Simulation summary

Calculations on NbHfO4 (I41md, tetragonal) with PBEsol+U (remark: signs depend on the cell's orientation) yield a piezoelectric modulus e15 of 0.13 C/m², a piezoelectric modulus e31 of 0.19 C/m² and a piezoelectric modulus e33 of 0.14 C/m².
Calculations on ordered Rb0.5Na0.5Mg0.25Zn0.75As (Fmm2, orthorhombic) with HSE06 yield a mass per unit volume of 3.991 g/cm³, an average nearest-neighbor distance ⟨dNN⟩ of 2.810 angstrom, a lattice constant a of 8.551 angstrom, a cell length b of 8.622 angstrom, a c lattice constant of 16.64 angstrom and a mean separation ⟨d⟩ between magnesium and its 4 closest neighbors of 2.658 angstrom.
With r2SCAN+rVV10, we obtain for cubic Cu3TaS4 (100) deposited on tetragonal BaTiO3 (100) a shortest interfacial contact distance of 1.99 angstrom and an interface dipole potential of -1.04 eV.
With r²SCAN, we obtain for GaZn2 (P-3m1, trigonal) a room-temperature resistivity of 8 μΩ cm.
With r2SCAN+rVV10 with HSE06 band edges, we obtain for Li_{Cd} in Zn2CdTe3 (Cc, monoclinic) (in the growth that favours it most) a defect formation energy at the valence band maximum (q = 0) of 0.89 eV and a defect formation energy at the valence band maximum (q = -1) of 0.95 eV.
With r²SCAN, we obtain for Al11Hf4Si(010) surface (Pmmm, orthorhombic) (top layer Hf2Al6, then Hf2Al5Si and, on the other side, top layer Hf2Al5Si, then Hf2Al6) a mean specific surface energy of 1.64 J m-2 and a mean tensile surface stress τ (in-plane average) of 3.0 N/m.
With HSE06, we obtain for ordered LuIn1.5Ga1.5N4 (P3m1, trigonal) a lowest zone-centre optic mode frequency (negative when imaginary) of 33.98 cm^-1.
With r²SCAN, we obtain for ZrTi3Au4 (P4mm) an orbital-resolved DOS at EF for Zr 4d (eV⁻¹ per Zr atom) of 0.46, an orbital-resolved DOS at EF for Ti 3d (eV⁻¹ per Ti atom) of 0.75 and an orbital-resolved DOS at EF for Au 5d (eV⁻¹ per Au atom) of 0.050.
Calculations on CuPtSi (Pnma, orthorhombic) with r²SCAN yield an intraband plasma frequency of 4.81 eV, a root-mean-square Fermi velocity of 6.75 ×10⁵ m/s, a resistivity–mean free path product (ρλ) of 15.3 ×10⁻¹⁶ Ω m², an ωp,min of 3.86 eV, a largest principal plasma frequency of 6.15 eV and a ρλ along the most favorable axis of 9.96 ×10⁻¹⁶ Ω m².
Calculations on Ag2GaBS4 (I-4) with r²SCAN yield a percentage lattice strain Δa/a at 1% volume dilatation of 0.27 and an axial strain εc (%) at a volume strain of 1% of 0.46.
In experiments on Cu2ZnGeTe4 (stannite, I-42m), the density is 6.067 g/cm³ (300 K, X-ray). Calculations on Cu2ZnGeTe4 (I-4) with r²SCAN yield a lattice constant a of 6.023 angstrom, a c lattice constant of 11.99 angstrom, a mass per unit volume of 5.921 g/cm³, an average nearest-neighbor distance ⟨dNN⟩ of 2.579 angstrom, a shortest center-to-vertex distance in the Cu coordination polyhedron of 2.554 angstrom and a maximum distance from Cu to its first-shell neighbors of 2.580 angstrom.
Calculations on In4CuAg2 (C2/m, monoclinic) with PBEsol yield a heat of formation of 0.0 eV atom⁻¹.
Calculations on Sn3Pd12Ti (P4/mmm, tetragonal) with r²SCAN yield a 400–700 nm absorption cross section per volume of a sphere in water in the small-particle limit of 12 μm²/μm³ and a 700–1350 nm absorption cross section per volume of a sphere in water in the small-particle limit of 2.7 μm²/μm³.
Calculations on In2AgSbTe2 (Cmc21, orthorhombic) with HSE06 with spin–orbit coupling yield an undoped electrical conductivity over relaxation time along the c axis at room temperature of 0.0025 ×10¹⁸ per Ω m s, an undoped electrical conductivity over relaxation time along the c axis at 600 K of 0.18 ×10¹⁸ per Ω m s and an undoped electrical conductivity over relaxation time along the c axis at 900 K of 0.92 ×10¹⁸ per Ω m s.
With r2SCAN+rVV10, we obtain for Ca(NH3BH3)2(BH4)2 (Aea2) an EFG Vzz (Ca) of 0.81 ×10²¹ V/m², a ηQ(Ca) of 0.69, a magnitude of CQ(Ca) of 0.796 MHz, a highest nuclear quadrupole resonance frequency of calcium of 0.162 MHz, an EFG Vzz (N) of -2.55 ×10²¹ V/m² and a ηQ(N) of 0.18.
With HSE06, we obtain for AlHgSeBr (P3m1, trigonal) a calculated Eg^dir of 2.74 eV, a calculated band-gap energy (incl. SOC) of 2.19 eV and a calculated Eg^dir (with SOC) of 2.72 eV.
With r2SCAN+rVV10, we obtain for Al6LiSi(11-20) surface (R-3m, rhombohedral) a surface energy σ of 0.9 J m-2.
Calculations on MnNbB4 (Pbam, orthorhombic) with r²SCAN yield an average volume of niobium atoms by Bader partitioning of 11.6 Å^3, an average volume of manganese atoms by Bader partitioning of 8.5 Å^3 and an average volume of boron atoms by Bader partitioning of 7.7 Å^3.
Calculations on Sc2CSb (P63/mmc, hexagonal) with r²SCAN yield an interband contribution to ε2 at 3 eV of 8.6 and an interband contribution to ε2 at 5 eV of 7.5.
Calculations on Y2MoN4 (P21) with r²SCAN yield a mass per unit volume of 5.15 g/cm³, a ΔE vs. competing phases of 80 meV/atom and an E_coh per atom of 5.99 eV atom⁻¹.
With r2SCAN+U, we obtain for V2Mn3Si3O12 (P-1, triclinic) a conduction-band effective mass of 15.00 m0.
Calculations on ZrO2-terminated cubic perovskite-type BaZrO3 (001) covered by CoAl (110) with r2SCAN+rVV10 (remark: this method failed a lab check: a work of adhesion's change between two substrates) yield an interface separation energy of 1.24 J m-2, a work of adhesion (capped at twice the metal surface energy) of 1.24 J m-2 and a wetting angle of 122 degrees.
With r2SCAN+U, we obtain for ZnMnSnO4 (P4122) (at 600 K) a frequency at which the normalised accumulated lattice thermal conductivity for 100 nm crystallites reaches 50% of 55 cm^-1 and a frequency at which the normalised accumulated lattice thermal conductivity for 100 nm crystallites reaches 90% of 142 cm^-1.
With r²SCAN, we obtain for Sn2U2S7 (Imm2, orthorhombic) an electron DOS effective mass of 13 m0, an effective density of states at the conduction band edge at room temperature of 1.2e+21 per cm³, an energy separation to the next conduction band of the same spin of 0.01 eV, a hole eff. mass of 1.3 m0, a valence-band density-of-states effective mass of 2.2 m0 and an effective valence band density of states (300 K) of 8.3e+19 per cm³.
With r2SCAN+U+rVV10, we obtain for Sn2MnPbCl8 (P-1, triclinic) a Curie–Weiss temperature of -3.4 K.
With r2SCAN with spin–orbit coupling, we obtain for C18H13BrN2O2 (Pc, monoclinic) a spin splitting of the valence band of 0.00 meV and a spin-orbit-induced spin splitting in the conduction band of 0.00 meV.
With r²SCAN, we obtain for TlYb3N (Pm-3m, cubic) a number of 5d electrons per ytterbium atom in filled states of 1.5, an EF-referenced center of mass of the occupied Yb 5d partial DOS of -2.36 eV, a number of 4f electrons per ytterbium atom in filled states of 13.5, an EF-referenced center of mass of the occupied Yb 4f partial DOS of -0.77 eV, a number of 6s electrons per thallium atom in filled states of 1.1 and an EF-referenced center of mass of the occupied Tl 6s partial DOS of -6.62 eV.
With r2SCAN+rVV10, we obtain for PtNi2Si4 (R-3m) a V/N of 13 Å^3/atom.
With r²SCAN, we obtain for ZnCuPtMn (F-43m, cubic) a real permittivity ε′ at 633 nm of -4.0 and an imaginary relative permittivity (2nk) at 633 nm of 18.
With r²SCAN, we obtain for Ni3CuBe2 (P4/mmm) an unscreened intraband plasma energy of 5.57 eV, an energy of the lowest-lying plasmon of 16.48 eV, a plasmonic figure of merit −ε′/ε″ at 633 nm of 0.50, a percentage of solar radiation absorbed by an opaque slab of 34 %, a light transmittance τv of a 10 nm layer of 25 % and a hyperbolic window width of 0.00 eV.
Calculations on Zr2BCl2 (R-3m, rhombohedral) with vdW-DF3-opt2 yield a heat of formation of -1.6 eV atom⁻¹.
Calculations on CuCaSi4O10(102) surface (P4/ncc, tetragonal) (top layer O, then O and Cu, from the bulk band edges) with HSE06 yield a surface electron affinity of 3.0 eV.